tetragonal Sr2Pd4Ge3Sb (space group P-4m2); DFT (r2SCAN); shear modulus μ 27.9 GPa; E 75.8 GPa; Poisson's ratio 0.36; crystal density 7.54 g cm⁻³; bulk modulus 89.9 GPa; universal anisotropy 0.61
hexagonal BaNi9As5 (space group P6_3/mmc); DFT (r2SCAN); shear modulus μ 59.9 GPa; E 158 GPa; Poisson's ratio 0.32; crystal density 7.93 g cm⁻³; bulk modulus 146 GPa; universal anisotropy 0.05
tetragonal Nb14MoPt (space group P4/mmm); DFT (r2SCAN); shear modulus μ 58.8 GPa; E 160 GPa; Poisson's ratio 0.36; crystal density 9.41 g cm⁻³; bulk modulus 191 GPa; universal anisotropy 0.37
tetragonal AgCuAl2Te4 (space group I-4); DFT (r2SCAN); shear modulus μ 22 GPa; E 57 GPa
CoCO3 (space group R-3c); r2SCAN+U; shear modulus μ 61.5 GPa; E 160 GPa; Poisson's ratio 0.30; crystal density 4.22 g cm⁻³; bulk modulus 128 GPa; universal anisotropy 0.63 [lab value: density = 4.13 g/cm³ (288 to 298 K), bulk modulus = 125 GPa]
monoclinic C5H5Ag2Cl2NS (space group P2_1/c); r2SCAN+rVV10; shear modulus μ 8.5 GPa; E 22.7 GPa; Poisson's ratio 0.34; crystal density 3.23 g cm⁻³; bulk modulus 22.8 GPa; universal anisotropy 1.2
cubic FeCo3 (space group Pm-3m); DFT (r2SCAN); shear modulus μ 68 GPa; E 182 GPa
hexagonal Y3PtAl3Si2 (space group P-62m); DFT (r2SCAN); shear modulus μ 66.6 GPa; E 165 GPa; Poisson's ratio 0.24; crystal density 5.71 g cm⁻³; bulk modulus 104 GPa; universal anisotropy 0.68
orthorhombic Mn3B2N (space group Cmmm); DFT (r2SCAN); shear modulus μ 145 GPa; E 339 GPa
monoclinic Ba3Ag2Si2 (space group C2/m); DFT (r2SCAN); shear modulus μ 14.6 GPa; E 38.2 GPa; Poisson's ratio 0.30; crystal density 5.15 g cm⁻³; bulk modulus 31.2 GPa; universal anisotropy 0.35
tetragonal MgCu5Cd4 (space group P4/mmm); DFT (r2SCAN); shear modulus μ 33 GPa; E 89 GPa
tetragonal SrMg4Pd2 (space group P4_2/mnm); DFT (r2SCAN); shear modulus μ 22.7 GPa; E 59.8 GPa; Poisson's ratio 0.32; crystal density 4.31 g cm⁻³; bulk modulus 54.0 GPa; universal anisotropy 0.28
orthorhombic Ti3RuO8 (space group Immm); DFT (r2SCAN); shear modulus μ 110 GPa; E 286 GPa; Poisson's ratio 0.30; crystal density 4.91 g cm⁻³; bulk modulus 241 GPa; universal anisotropy 1.6
trigonal Sr2In6Sn (space group P-3m1); DFT (r2SCAN); shear modulus μ 15.0 GPa; E 40.2 GPa; Poisson's ratio 0.34; crystal density 6.31 g cm⁻³; bulk modulus 41.1 GPa; universal anisotropy 0.42
TiTaMnRu (space group P4mm); DFT (r2SCAN); shear modulus μ 120 GPa; E 309 GPa; Poisson's ratio 0.28; crystal density 11.1 g cm⁻³; bulk modulus 237 GPa; universal anisotropy 0.49
monoclinic La2MnZrO6 (space group P2_1/c); r2SCAN+U; shear modulus μ 63 GPa; E 165 GPa
Ba3CuRu2O9 (space group C2/m); DFT (r2SCAN); shear modulus μ 71.9 GPa; E 185 GPa; Poisson's ratio 0.28; crystal density 6.95 g cm⁻³; bulk modulus 138 GPa; universal anisotropy 0.46
Ba2SrHf2O7 (space group I4/mmm); DFT (r2SCAN); shear modulus μ 74.6 GPa; E 189 GPa; Poisson's ratio 0.27; crystal density 7.41 g cm⁻³; bulk modulus 135 GPa; universal anisotropy 0.39
hexagonal NaNbO2 (space group P6_3/mmc); DFT (r2SCAN); shear modulus μ 112 GPa; E 273 GPa; Poisson's ratio 0.22; crystal density 5.64 g cm⁻³; bulk modulus 158 GPa; universal anisotropy 0.40
orthorhombic MgAg2 (space group Cmcm); DFT (r2SCAN); shear modulus μ 22.5 GPa; E 61.7 GPa; Poisson's ratio 0.37; crystal density 7.51 g cm⁻³; bulk modulus 81.1 GPa; universal anisotropy 2.1
Pd(BF4)F (space group P4/n); DFT (r2SCAN); shear modulus μ 21.6 GPa; E 54.7 GPa; Poisson's ratio 0.27; crystal density 4.02 g cm⁻³; bulk modulus 36.1 GPa; universal anisotropy 7.1
orthorhombic KBaFeO3 (space group Cmce); r2SCAN+U; shear modulus μ 23.4 GPa; E 61.9 GPa; Poisson's ratio 0.32; crystal density 4.33 g cm⁻³; bulk modulus 58.2 GPa; universal anisotropy 0.47
hexagonal Mg3Al (space group P6_3/mmc); DFT (r2SCAN); shear modulus μ 19.1 GPa; E 50.6 GPa; Poisson's ratio 0.33; crystal density 2.01 g cm⁻³; bulk modulus 48.4 GPa; universal anisotropy 0.25
Ca4In3Ge (space group Pmm2); DFT (r2SCAN); shear modulus μ 21.8 GPa; E 54.9 GPa; Poisson's ratio 0.26; crystal density 4.09 g cm⁻³; bulk modulus 37.6 GPa; universal anisotropy 1.4